Simulation summary

formula; symmetry; method; result
La6CuIn2; P-62m; r²SCAN; "unit-cell volume (9 atoms) 288.3 Å³; volume per atom 32.03 Å³"
ZrTa2CrC4; R3m; GGA-PBEsol; "unit cell volume (hexagonal axes) 257.7 Å³; number of atoms in the cell 24"
In4As3P; Cm; GGA-PBEsol; "cell volume V 439.4 Å³; number of formula units Z 2; volume per atom 27.46 Å³"
LaAuZn3; I4mm; r2SCAN+SOC; unit cell volume (10 atoms) 200.0 Å³
HgZnS2; Cm; Stillinger-Weber (force field); "volume of the unit cell 537.6 Å³; number of formula units Z 6; volume per atom 22.40 Å³"
CuMnO2; P-1; MACE-MPA-0 (machine-learned potential); "unit cell volume 49.31 Å³; number of formula units Z 1"
Re3CdGe2; P6/mmm; HSE06; unit cell volume (Z = 1) 106.5 Å³
Co4Pt6Ni2Cu3Au; P1; GGA-PBEsol; "cell volume V 207.2 Å³; number of formula units Z 1; volume per atom 12.95 Å³"
Sr2ZnSe2F2; P-4m2; mBEEF; volume of the conventional unit cell (Z = 1) 149.4 Å³
lorándite TlAsS2; -; GGA-PBE; "unit cell volume (Z = 8) 928.0 Å³; volume per atom 29.00 Å³"
Al5P3AsSb; R3m; HISS; unit-cell volume (hexagonal axes, 30 atoms) 670.7 Å³
Al3P2As; Imm2; MACE-MPA-0 (machine-learned potential); "cell volume V 258.0 Å³; number of atoms in the cell 12"